Y4Ge5Si2 (P2/m, no. 10) by r2SCAN meta-GGA -> elastic constant (C11) 137 GPa, elastic constant (C12) 48.8 GPa, elastic constant (C13) 62.2 GPa, elastic constant (C22) 152 GPa, elastic constant (C23) 55.1 GPa, elastic constant (C33) 130 GPa